First-principles data

monoclinic Au1 Pt1 Sb2 Sr1 (P21/m)
functional: r²SCAN
plasma frequency: 3.78 eV
rms Fermi velocity: 6.87 ×10⁵ m/s
resistivity times mean free path: 25.0 ×10⁻¹⁶ Ω m²
lowest plasma frequency: 2.78 eV
highest plasma frequency: 4.49 eV
resistivity times mean free path along best axis: 18.4 ×10⁻¹⁶ Ω m²

trigonal C1 V2 (P-3m1)
functional: MS2
remark: doubtful: it includes the strain energy of another functional's geometry
formation energy: -0.47 eV per atom
measured: C1 V2 (β, hexagonal, P63/mmc): formation enthalpy -147.4 kJ/mol (298 K)